Computed values

r²SCAN shifted to the HSE06 gap predicts that CaBeTeO5 in C2/c has a refractive index in the long-wavelength limit of 1.82, a high-frequency dielectric constant of 3.30, a refractive index at a wavelength of 589 nm of 1.84, a birefringence in the long-wavelength limit of 0.052, a birefringence at 589 nm of 0.057 and an Abbe number Vd of 47.
r²SCAN+rVV10 shifted to the HSE06 gap predicts that Tl2(SeH)I in P2_1/m has a refractive index in the long-wavelength limit of 2.66, a high-frequency dielectric constant of 7.09, a refractive index at a wavelength of 589 nm of 3.08, a birefringence in the long-wavelength limit of 0.202, a birefringence at 589 nm of 0.458 and an E_onset (direct absorption, α = 1/μm) of 2.17 eV.
r²SCAN shifted to the HSE06 gap predicts that FrCuH4 in C2/m has a refractive index in the long-wavelength limit of 1.76, a high-frequency dielectric constant of 3.10, a refractive index at a wavelength of 589 nm of 1.83, a birefringence in the long-wavelength limit of 0.043, a birefringence at 589 nm of 0.040 and an Abbe number Vd of 12.
r²SCAN+rVV10 shifted to the HSE06 gap gives Cs3Sr2CaCl9 in P-3m1 a refractive index in the long-wavelength limit of 1.63, a high-frequency dielectric constant of 2.64, a refractive index at a wavelength of 589 nm of 1.65, a birefringence in the long-wavelength limit of 0.000, a birefringence at 589 nm of 0.000 and an Abbe number Vd of 47.
r²SCAN shifted to the HSE06 gap predicts that MgPtCm2O6 in P2_1/c has a refractive index in the long-wavelength limit of 2.24, a high-frequency dielectric constant of 5.02, a refractive index at a wavelength of 589 nm of 2.30, a birefringence in the long-wavelength limit of 0.034, a birefringence at 589 nm of 0.038 and an Abbe number Vd of 27.
r²SCAN+rVV10 shifted to the HSE06 gap predicts that Ca(BF4)2 in C2/m has a refractive index in the long-wavelength limit of 1.40, a high-frequency dielectric constant of 1.95, a refractive index at a wavelength of 589 nm of 1.40, a birefringence in the long-wavelength limit of 0.020, a birefringence at 589 nm of 0.020 and an Abbe number Vd of 150. Experiment gives Ca(BF4)2 (Pbca) a refractive index of 1.36 (single crystal, at 589 nm, middle principal value) and a size of the birefringence of 0.002 (single crystal, at 589 nm).
r²SCAN shifted to the HSE06 gap+SOC gives Rb2PbSnBr6 in P2_1/c a refractive index in the long-wavelength limit of 2.16, a high-frequency dielectric constant of 4.67, a refractive index at a wavelength of 589 nm of 2.40, a birefringence in the long-wavelength limit of 0.050, a birefringence at 589 nm of 0.093 and an E_onset (direct absorption, α = 1/μm) of 1.73 eV.
r²SCAN+rVV10 shifted to the HSE06 gap predicts that LiSrIBr2 in P2_1/m has a refractive index in the long-wavelength limit of 1.75, a high-frequency dielectric constant of 3.08, a refractive index at a wavelength of 589 nm of 1.79, a birefringence in the long-wavelength limit of 0.028, a birefringence at 589 nm of 0.031 and an Abbe number Vd of 30.